First-principles data

crystal, symmetry, functional, ΔE relative to the I-42d configuration [meV atom⁻¹]
GaLiS2, "P-4m2, no. 115", DFT-PBEsol, 18.38